Calculated properties

- Li5Tl2 [R-3m]: r²SCAN superconducting gap 0.20 meV, gap spread 30 %, London penetration depth 43 nm, coherence length 560 nm, Sommerfeld coefficient with phonon enhancement 8.6 mJ/(K² mol of formula units), states of both spins at Fermi level 0.33 per eV per atom
- BaPt₂Al₅ [Immm, orthorhombic]: r²SCAN superconducting gap 0.31 meV, gap spread 100 %, London penetration depth 53 nm, coherence length 330 nm, Sommerfeld coefficient with phonon enhancement 8.7 mJ/(K² mol of formula units), states of both spins at Fermi level 0.28 per eV per atom
- TaNb₂Sn [P4₂/mmc, tetragonal]: r²SCAN superconducting gap 2.6 meV, gap spread 38 %, London penetration depth 85 nm, coherence length 9.4 nm, Sommerfeld coefficient with phonon enhancement 26 mJ/(K² mol of formula units), states of both spins at Fermi level 1.14 per eV per atom